DFT results

r2SCAN+rVV10 run on MgAl2O4 (111) [Fd-3m] covered by Ta3N5 (110) [Cmcm] finished: work of separation = 2.36 J m-2, minimum distance across the interface d_min = 1.80 angstrom, dipole potential step across the interface = 3.29 eV
r2SCAN+rVV10 run on WC (10-11) [P-6m2] covered by Zn (0001) [P6_3/mmc] finished: work of separation = 2.69 J m-2, minimum distance across the interface d_min = 2.17 angstrom, work function difference (film minus the substrate) = 0.02 eV
r2SCAN+rVV10 run on ScGe2 (010) [Cmcm] covered by In (110) [I4/mmm] finished: work of separation = 1.72 J m-2, minimum distance across the interface d_min = 2.71 angstrom, work function difference (film minus the substrate) = -1.06 eV
r2SCAN+rVV10 run on Au (110) [Fm-3m] covered by Zr9S2 (101) [I4_1/amd] finished: work of separation = 4.03 J m-2, minimum distance across the interface d_min = 2.72 angstrom, work function difference (film minus the substrate) = -1.67 eV
r2SCAN+rVV10 run on Cs2S (001) [Pnma] covered by SrTiO3 (100) [Pm-3m] finished: work of separation = 0.56 J m-2, minimum distance across the interface d_min = 2.37 angstrom, dipole potential step across the interface = 1.61 eV
r2SCAN+rVV10 run on Cmc21 Si2N2O(110) on R-3c Al2O3(01-12) finished: work of separation = 3.25 J m-2, minimum distance across the interface d_min = 1.68 angstrom, dipole potential step across the interface = 0.815 eV
r2SCAN+rVV10 run on TiSi2 (001) [Fddd] covered by Na (110) [Im-3m] finished: work of separation = 0.912 J m-2, minimum distance across the interface d_min = 2.89 angstrom, work function difference (film minus the substrate) = -0.680 eV
r2SCAN+rVV10 run on Bi4Se3 (0001) [R-3m] covered by LiPb (11-20) [R-3m] finished: work of separation = 0.541 J m-2, minimum distance across the interface d_min = 2.57 angstrom, work function difference (film minus the substrate) = -1.16 eV
r2SCAN+rVV10 run on CsPbF3 (100) [Pm-3m] covered by BaSe (100) [Fm-3m] finished: work of separation = 0.659 J m-2, minimum distance across the interface d_min = 2.70 angstrom, dipole potential step across the interface = 1.63 eV
r2SCAN+rVV10 run on HfO2 (010) [Pbca] covered by ZnS (110) [F-43m] finished: work of separation = 1.31 J m-2, minimum distance across the interface d_min = 1.94 angstrom, dipole potential step across the interface = 0.317 eV
r2SCAN+rVV10 run on R3m InSe(0001) on P61 In2Se3(10-10) finished: work of separation = 0.17 J m-2, minimum distance across the interface d_min = 3.62 angstrom, dipole potential step across the interface = -0.12 eV
r2SCAN+rVV10 run on NiGe (101) [Pnma] covered by Co2MnSi (111) [Fm-3m] finished: work of separation = 4.21 J m-2, minimum distance across the interface d_min = 2.22 angstrom
r2SCAN+rVV10 run on Li2Te (111) [Fm-3m] covered by Si3Ge (110) [P-4m2] [diamond structure (100)] finished: work of separation = 0.35 J m-2, minimum distance across the interface d_min = 2.47 angstrom, dipole potential step across the interface = 1.73 eV
r2SCAN+rVV10 run on Bi2GeTe4 (0001) [R-3m] covered by MoS2 (0001) [P6_3/mmc] finished: work of separation = 0.265 J m-2, minimum distance across the interface d_min = 3.47 angstrom, dipole potential step across the interface = 0.130 eV
r2SCAN+rVV10 run on Ni (111) deposited on PbWO4 (001) (remark: this method failed a lab check: a work of adhesion's change between two substrates) finished: work of separation = 0.93 J m-2, work of adhesion (limited to the metal's work of cohesion) = 0.93 J m-2, contact angle (CA) = 129 °
r2SCAN+rVV10 run on PrOI (001) [P4/nmm] covered by Ga2AsP (100) [P-4m2] [zincblende (110)] finished: work of separation = 0.18 J m-2, minimum distance across the interface d_min = 3.78 angstrom, dipole potential step across the interface = 0.12 eV